Computed values

TaCoRuIr (No. 47)
functional: r²SCAN
log moment slope with log volume: 3.75
hydrostatic bulk modulus: 265 GPa

Cu₂ZnSi (No. 160)
functional: r²SCAN
permittivity at 633 nm (ε1): -24
permittivity at 633 nm (ε2): 23

Tb2SeS (I41/amd), (001) surface
functional: r²SCAN
surface energy: 0.59 J/m2

Sn(OH)Br (P212121)
functional: r2SCAN+rVV10
volume: 18.6 Å³/atom